DFT results

When BiSn2La6Se3 in C2/m, no. 12 is calculated with r2SCAN+rVV10, the density of states at the Fermi level is 0.26 per eV per atom.
We ran r2SCAN on Au2Ba2Ge in C2/m, no. 12 and found that its density of states at the Fermi level is 0.37 per eV per atom.
When Ta4C2SbP in P-6m2, no. 187 is calculated with r2SCAN, the density of states at the Fermi level is 0.42 per eV per atom.
When CaAgIn5 in P4/mmm is calculated with r2SCAN, the density of states at the Fermi level is 0.45 per eV per atom.
We ran r2SCAN on PtNb5Ta6 in Immm, no. 71 and found that its density of states at the Fermi level is 0.88 per eV per atom.
We ran r2SCAN on ZnMn4Nb in F-43m, no. 216 and found that its density of states at the Fermi level is 0.53 per eV per atom.
When W2Si in I4/mcm is calculated with r2SCAN, the density of states at the Fermi level is 0.54 per eV per atom.
When Pd2Sr2Ba in P4/mbm, no. 127 is calculated with r2SCAN, the density of states at the Fermi level is 0.25 per eV per atom.